First-principles data

When LuBO3 (lutetium borate) (R-3c, No. 167) is calculated with PBE0, the calculated Eg is 6.22 eV.

We ran DFT (r2SCAN) on Ba2CrH7 (C2/c, No. 15) and found that its highest spin moment in any atom-centred sphere is 2.09 Bohr magnetons and its ΔE (lowest non-altermagnetic order minus lowest altermagnetic order) is -0.4 meV per magnetic atom.

When NaInNpS4 (Imma) is calculated with r2SCAN+rVV10, the electron effective mass along [010] is 3.4 m0 and the electron effective mass along [001] is 43 m0.

When TiCuAg (P4/nmm) is calculated with DFT (r2SCAN), the reflectivity for light of wavelength 450 nm is 56 %, the reflectivity for light of wavelength 550 nm is 69 %, the reflectivity for light of wavelength 633 nm is 69 % and the reflectivity for light of wavelength 650 nm is 69 %.

When U3Cu4Ge4 (Immm, No. 71) is calculated with DFT (r2SCAN), the magnitude of the U spin magnetic moment with spin-orbit coupling is 2.25 Bohr magnetons.

When rocksalt yttrium monophosphide (Fm-3m, No. 225) is calculated with r2SCAN with spin–orbit coupling (remark: The undoped crystal's own electrons and holes change the coefficient by 10 μV/K or more up to 10²⁰ per cm³ at 300 K, up to 10²⁰ at 600 K and up to 10²¹ at 900 K, and the second set's often at heavier doping and lower temperature too. Those values, of which some even have their sign reversed, hang on the overlap, and on giving electrons and holes the same relaxation time. r2SCAN can close a real gap. HSE06 gives these bands no gap), the undoped Seebeck coefficient α at 300 K (scattering rate ∝ DOS) is -6 μV K⁻¹, the undoped Seebeck coefficient α at 600 K (scattering rate ∝ DOS) is -13 μV K⁻¹ and the undoped Seebeck coefficient α at 900 K (scattering rate ∝ DOS) is -18 μV K⁻¹.

When Hf3Pb (Cmcm) is calculated with DFT (PBEsol), the min. optical phonon freq. at Γ (imag. as negative) is 53.61 cm⁻¹.

When electrons in Ga4SnSb2Te (I-42m, No. 121) is calculated with r2SCAN with spin–orbit coupling (remark: The undoped crystal's own electrons and holes change the coefficient by 10 μV/K or more up to 10¹⁸ per cm³ at 600 K and up to 10¹⁹ at 900 K, and the second set's often at heavier doping and lower temperature too. Those values hang on the gap, and on giving electrons and holes the same relaxation time. r2SCAN usually makes a gap too narrow. HSE06 gives these bands a gap of 0.63 eV), the peak τ-scaled power factor σS²/τ at 300 K under the constraint abs(S) ≥ 100 μV K⁻¹ is 9.0 ×10¹⁰ W/(m K² s).